According to MACE-MPA-0 (machine-learned potential), MgS<sub>2</sub> (C2/m) has a unit-cell volume (Z = 2) of 123.8 Å³ and a volume per atom of 20.63 Å³. At the DFT-r2SCAN level, LuSc<sub>3</sub>Ru<sub>6</sub>Ni<sub>2</sub> (R3m) shows a volume of the conventional unit cell (hexagonal axes, Z = 3) of 567.4 Å³ and a volume per atom of 15.76 Å³.